Calculated properties

We ran r2SCAN with HSE06 band edges on the V_As defect in PbAs2O6 (P-31m) and found that its zero phonon line (electron capture at charge -4) is 1.80 eV, its relaxation energy (electron capture at charge -4) is 1.23 eV, its mean phonon energy (electron capture at charge -4) is 52 meV and its classical barrier to nonradiative capture (electron capture at charge -4) is 0.07 eV. When the S_i defect in CdBeS2 (cadmium beryllium sulfide) (I-42d) is calculated with r2SCAN with HSE06 band edges, the zero phonon line (electron capture at charge +1) is 2.78 eV, the relaxation energy (electron capture at charge +1) is 0.57 eV, the mean phonon energy (electron capture at charge +1) is 35 meV, the classical barrier to nonradiative capture (electron capture at charge +1) is 2.14 eV, the emission peak if radiative (electron capture at charge +1) is 2.21 eV and the emission width at 300 K (electron capture at charge +1) is 0.43 eV. When the Li_Ca defect in SrCa5S6 (strontium calcium sulfide) (C2/m) (Wyckoff site 4g, x = 0, y = 0.33, z = 0) is calculated with r2SCAN with HSE06 band edges, the zero phonon line (electron capture at charge 0) is 2.96 eV, the relaxation energy (electron capture at charge 0) is 0.51 eV, the mean phonon energy (electron capture at charge 0) is 31 meV, the lower bound on the Huang Rhys factor (electron capture at charge 0) is 16.5, the classical barrier to nonradiative capture (electron capture at charge 0) is 2.95 eV and the emission peak if radiative (electron capture at charge 0) is 2.45 eV. We ran HSE06 on the Li_i defect in monoclinic hafnium oxide (P2_1/c) (remark: further charges may be stable) and found that its zero phonon line (hole capture at charge 0) is 5.40 eV, its relaxation energy (hole capture at charge 0) is 0.87 eV, its mean phonon energy (hole capture at charge 0) is 66 meV, its lower bound on the Huang Rhys factor (hole capture at charge 0) is 13.3, its classical barrier to nonradiative capture (hole capture at charge 0) is 5.87 eV and its emission peak if radiative (hole capture at charge 0) is 4.53 eV.